We ran r2SCAN+rVV10 on NiBr2F8 (space group P-1) and found that its unit cell volume is 167.0 Å³ and its number of atoms in the cell is 11.